Simulation summary

Formula  Space group  Case  Theory  Remark  Computed band gap [eV]
CsLa2CuSe4  Cmcm  -  HSE  -  1.79
AgSc(TeO3)2  P-3m1  -  TASK  -  3.69
SiSn  P-3m1  -2% uniaxial strain along [11-20]  SG4  doubtful  0.00
ordered Pb2SnS1.5Se1.5  C2/m  -  HSE  -  0.38